compound, symmetry, theory, highest V on-site moment magnitude within atom-centered spheres [Bohr magnetons]
KCaVCl6, P-31c, hybrid DFT (HSE06), 1.76